Simulation summary

Sr₂Al₃GaS₄Se₄ (space group Pm, #6) | PET-OMat-S (machine-learned potential) | unit-cell volume: 364.5 Å³ | number of atoms in the cell: 14
SiSn (space group C2/c, #15) | GFN1-xTB (tight binding) | unit-cell volume (16 atoms): 427.6 Å³
RuW₇Si₁₆O₄₈ (space group C2, #5) | r²SCAN+U | unit cell volume (144 atoms): 1754 Å³
HfPdNiZn intermetallic (space group F4̄3m, #216) | OFR2 | unit-cell volume: 233.8 Å³ | number of atoms in the cell: 16 | volume per atom: 14.61 Å³